Simulation summary

r²SCAN+U shifted to the HSE06 gap predicts that orthorhombic Co3(BO3)2 (cobalt orthoborate) [No. 18] has an onset of direct absorption at 1 per μm of 4.47 eV, a calculated onset above band gap of 0.23 eV, an onset of direct absorption at 10 per μm of 5.62 eV, a direct absorption at 589 nm of 0.00 per μm and an efficiency of an ideal solar cell 0.5 μm thick by direct absorption of 0.0 %.
r²SCAN+rVV10 shifted to the HSE06 gap predicts that monoclinic BeLiBr3 [No. 11] has an onset of direct absorption at 1 per μm of 6.08 eV, a calculated onset above band gap of 0.21 eV, an onset of direct absorption at 10 per μm of 6.81 eV, a direct absorption at 589 nm of 0.00 per μm and an efficiency of an ideal solar cell 0.5 μm thick by direct absorption of 0.0 %.
r²SCAN+rVV10 shifted to the HSE06 gap gives monoclinic CaAg2K2Cl6 [No. 12] an onset of direct absorption at 1 per μm of 4.71 eV, a calculated onset above band gap of 0.29 eV, an onset of direct absorption at 10 per μm of 5.51 eV, a direct absorption at 589 nm of 0.00 per μm and an efficiency of an ideal solar cell 0.5 μm thick by direct absorption of 0.0 %.
r²SCAN+rVV10 shifted to the HSE06 gap gives K3Tb3HfS8 [R-3m] (remark: 4f levels left out) an onset of direct absorption at 1 per μm of 3.41 eV, a calculated onset above band gap of 0.58 eV, an onset of direct absorption at 10 per μm of 3.77 eV, a direct absorption at 589 nm of 0.00 per μm and an efficiency of an ideal solar cell 0.5 μm thick by direct absorption of 2.1 %.
r²SCAN shifted to the HSE06 gap gives monoclinic HgZrAs2O8 [No. 12] an onset of direct absorption at 1 per μm of 5.56 eV, a calculated onset above band gap of 0.85 eV, an onset of direct absorption at 10 per μm of 6.09 eV, a direct absorption at 589 nm of 0.00 per μm and an efficiency of an ideal solar cell 0.5 μm thick by direct absorption of 0.0 %.
r²SCAN shifted to the HSE06 gap gives rhombohedral PuAc3Cs3O8 [No. 166] an onset of direct absorption at 1 per μm of 3.50 eV, a calculated onset above band gap of 0.31 eV, an onset of direct absorption at 10 per μm of 5.80 eV, a direct absorption at 589 nm of 0.00 per μm and an efficiency of an ideal solar cell 0.5 μm thick by direct absorption of 0.7 %.
r²SCAN+rVV10 shifted to the HSE06 gap gives rhombohedral BaTlSBr [No. 160] an onset of direct absorption at 1 per μm of 3.68 eV, a calculated onset above band gap of 0.25 eV, an onset of direct absorption at 10 per μm of 3.95 eV, a direct absorption at 589 nm of 0.00 per μm and an efficiency of an ideal solar cell 0.5 μm thick by direct absorption of 0.9 %.
r²SCAN shifted to the HSE06 gap predicts that TlV2O4(IO3)3 [Ima2] has an onset of direct absorption at 1 per μm of 2.81 eV, a calculated onset above band gap of 0.06 eV, an onset of direct absorption at 10 per μm of 3.12 eV, a direct absorption at 589 nm of 0.00 per μm and an efficiency of an ideal solar cell 0.5 μm thick by direct absorption of 6.8 %.
r²SCAN+U shifted to the HSE06 gap gives V2O3F3 [P1] an onset of direct absorption at 1 per μm of 2.84 eV, a calculated onset above band gap of 0.02 eV, an onset of direct absorption at 10 per μm of 3.03 eV, a direct absorption at 589 nm of 0.00 per μm and an efficiency of an ideal solar cell 0.5 μm thick by direct absorption of 6.4 %.
r²SCAN shifted to the HSE06 gap gives monoclinic RuCaF5 [No. 14] an onset of direct absorption at 1 per μm of 3.41 eV, a calculated onset above band gap of 0.57 eV, an onset of direct absorption at 10 per μm of 4.00 eV, a direct absorption at 589 nm of 0.00 per μm and an efficiency of an ideal solar cell 0.5 μm thick by direct absorption of 2.5 %.
r²SCAN+rVV10 shifted to the HSE06 gap gives monoclinic C5H3NOS [No. 14] an onset of direct absorption at 1 per μm of 3.62 eV, a calculated onset above band gap of 0.06 eV, an onset of direct absorption at 10 per μm of 3.87 eV, a direct absorption at 589 nm of 0.00 per μm and an efficiency of an ideal solar cell 0.5 μm thick by direct absorption of 0.8 %.
r²SCAN shifted to the HSE06 gap predicts that AmSb5O12 [R-3m] has an onset of direct absorption at 1 per μm of 3.39 eV, a calculated onset above band gap of 0.06 eV, an onset of direct absorption at 10 per μm of 6.82 eV, a direct absorption at 589 nm of 0.00 per μm and an efficiency of an ideal solar cell 0.5 μm thick by direct absorption of 0.6 %.
r²SCAN+U shifted to the HSE06 gap predicts that Zn2FeRh3O8 [R-3m] has an onset of direct absorption at 1 per μm of 2.86 eV, a calculated onset above band gap of 0.23 eV, an onset of direct absorption at 10 per μm of 3.21 eV, a direct absorption at 589 nm of 0.00 per μm and an efficiency of an ideal solar cell 0.5 μm thick by direct absorption of 5.9 %.
r²SCAN shifted to the HSE06 gap predicts that monoclinic MoBiO4F [No. 14] has an onset of direct absorption at 1 per μm of 4.30 eV, a calculated onset above band gap of 0.17 eV, an onset of direct absorption at 10 per μm of 4.36 eV, a direct absorption at 589 nm of 0.00 per μm and an efficiency of an ideal solar cell 0.5 μm thick by direct absorption of 0.0 %.
r²SCAN shifted to the HSE06 gap gives monoclinic Cs3SbCl2F6 [No. 12] an onset of direct absorption at 1 per μm of 4.50 eV, a calculated onset above band gap of 0.16 eV, an onset of direct absorption at 10 per μm of 7.50 eV, a direct absorption at 589 nm of 0.00 per μm and an efficiency of an ideal solar cell 0.5 μm thick by direct absorption of 0.0 %.
r²SCAN shifted to the HSE06 gap gives monoclinic SnCdNa2O4 [No. 10] an onset of direct absorption at 1 per μm of 3.75 eV, a calculated onset above band gap of 0.94 eV, an onset of direct absorption at 10 per μm of 4.41 eV, a direct absorption at 589 nm of 0.00 per μm and an efficiency of an ideal solar cell 0.5 μm thick by direct absorption of 1.3 %.
r²SCAN+U+rVV10 shifted to the HSE06 gap predicts that monoclinic VPbI4 [No. 12] has an onset of direct absorption at 1 per μm of 3.15 eV, a calculated onset above band gap of 0.24 eV, an onset of direct absorption at 10 per μm of 3.84 eV, a direct absorption at 589 nm of 0.00 per μm and an efficiency of an ideal solar cell 0.5 μm thick by direct absorption of 3.6 %.
r²SCAN shifted to the HSE06 gap predicts that monoclinic Pb3GeO5 [No. 4] has an onset of direct absorption at 1 per μm of 3.56 eV, a calculated onset above band gap of 0.26 eV, an onset of direct absorption at 10 per μm of 4.01 eV, a direct absorption at 589 nm of 0.00 per μm and an efficiency of an ideal solar cell 0.5 μm thick by direct absorption of 1.0 %.
r²SCAN+U+rVV10 shifted to the HSE06 gap predicts that orthorhombic MnOHCl [No. 62] has an onset of direct absorption at 1 per μm of 5.48 eV, a calculated onset above band gap of 0.75 eV, an onset of direct absorption at 10 per μm of 6.01 eV, a direct absorption at 589 nm of 0.00 per μm and an efficiency of an ideal solar cell 0.5 μm thick by direct absorption of 0.0 %.
r²SCAN+rVV10 shifted to the HSE06 gap gives triclinic C24H26CuO4 [No. 2] an onset of direct absorption at 1 per μm of 4.45 eV, a calculated onset above band gap of 0.80 eV, an onset of direct absorption at 10 per μm of 4.65 eV, a direct absorption at 589 nm of 0.00 per μm and an efficiency of an ideal solar cell 0.5 μm thick by direct absorption of 0.0 %.
r²SCAN shifted to the HSE06 gap predicts that BaVAsO6 [P312] has an onset of direct absorption at 1 per μm of 3.57 eV, a calculated onset above band gap of 0.64 eV, an onset of direct absorption at 10 per μm of 3.78 eV, a direct absorption at 589 nm of 0.00 per μm and an efficiency of an ideal solar cell 0.5 μm thick by direct absorption of 1.2 %.
r²SCAN shifted to the HSE06 gap gives tetragonal V3Mg4LiO12 [No. 122] an onset of direct absorption at 1 per μm of 4.98 eV, a calculated onset above band gap of 0.05 eV, an onset of direct absorption at 10 per μm of 5.12 eV, a direct absorption at 589 nm of 0.00 per μm and an efficiency of an ideal solar cell 0.5 μm thick by direct absorption of 0.0 %.
r²SCAN shifted to the HSE06 gap gives tetragonal CdBa2S2F2 [No. 115] an onset of direct absorption at 1 per μm of 3.41 eV, a calculated onset above band gap of 0.06 eV, an onset of direct absorption at 10 per μm of 4.26 eV, a direct absorption at 589 nm of 0.00 per μm and an efficiency of an ideal solar cell 0.5 μm thick by direct absorption of 1.6 %.
r²SCAN+rVV10 shifted to the HSE06 gap predicts that monoclinic C10H4Cl4N2O2 [No. 15] has an onset of direct absorption at 1 per μm of 3.70 eV, a calculated onset above band gap of 0.10 eV, an onset of direct absorption at 10 per μm of 3.73 eV, a direct absorption at 589 nm of 0.00 per μm and an efficiency of an ideal solar cell 0.5 μm thick by direct absorption of 0.5 %.
r²SCAN+U+rVV10 shifted to the HSE06 gap gives monoclinic MnTlRbCl4 [No. 11] an onset of direct absorption at 1 per μm of 5.12 eV, a calculated onset above band gap of 0.05 eV, an onset of direct absorption at 10 per μm of 5.31 eV, a direct absorption at 589 nm of 0.00 per μm and an efficiency of an ideal solar cell 0.5 μm thick by direct absorption of 0.0 %.
r²SCAN shifted to the HSE06 gap predicts that trigonal BiGeSbO6 [No. 149] has an onset of direct absorption at 1 per μm of 4.22 eV, a calculated onset above band gap of 0.48 eV, an onset of direct absorption at 10 per μm of 4.74 eV, a direct absorption at 589 nm of 0.00 per μm and an efficiency of an ideal solar cell 0.5 μm thick by direct absorption of 0.0 %.
r²SCAN+rVV10 shifted to the HSE06 gap gives C13H18N4S [P-1] an onset of direct absorption at 1 per μm of 4.72 eV, a calculated onset above band gap of 0.01 eV, an onset of direct absorption at 10 per μm of 4.75 eV, a direct absorption at 589 nm of 0.00 per μm and an efficiency of an ideal solar cell 0.5 μm thick by direct absorption of 0.0 %.
r²SCAN+rVV10 shifted to the HSE06 gap predicts that triclinic C5H12Cl2N4OZn [No. 2] has an onset of direct absorption at 1 per μm of 5.86 eV, a calculated onset above band gap of 0.09 eV, an onset of direct absorption at 10 per μm of 5.88 eV, a direct absorption at 589 nm of 0.00 per μm and an efficiency of an ideal solar cell 0.5 μm thick by direct absorption of 0.0 %.
r²SCAN shifted to the HSE06 gap predicts that Sr4Bi3F17 [P1] has an onset of direct absorption at 1 per μm of 6.43 eV, a calculated onset above band gap of 0.04 eV, an onset of direct absorption at 10 per μm of 6.71 eV, a direct absorption at 589 nm of 0.00 per μm and an efficiency of an ideal solar cell 0.5 μm thick by direct absorption of 0.0 %.
r²SCAN shifted to the HSE06 gap gives Ce(AsO4)F [Pnma] an onset of direct absorption at 1 per μm of 3.32 eV, a calculated onset above band gap of 0.06 eV, an onset of direct absorption at 10 per μm of 3.49 eV, a direct absorption at 589 nm of 0.00 per μm and an efficiency of an ideal solar cell 0.5 μm thick by direct absorption of 2.1 %.
r²SCAN shifted to the HSE06 gap gives orthorhombic LiBa2AlC4N8 [No. 19] an onset of direct absorption at 1 per μm of 5.72 eV, a calculated onset above band gap of 0.28 eV, an onset of direct absorption at 10 per μm of 6.18 eV, a direct absorption at 589 nm of 0.00 per μm and an efficiency of an ideal solar cell 0.5 μm thick by direct absorption of 0.0 %.
r²SCAN shifted to the HSE06 gap gives YAgF4 [I41/amd] an onset of direct absorption at 1 per μm of 5.76 eV, a calculated onset above band gap of 1.09 eV, an onset of direct absorption at 10 per μm of 7.34 eV, a direct absorption at 589 nm of 0.00 per μm and an efficiency of an ideal solar cell 0.5 μm thick by direct absorption of 0.0 %.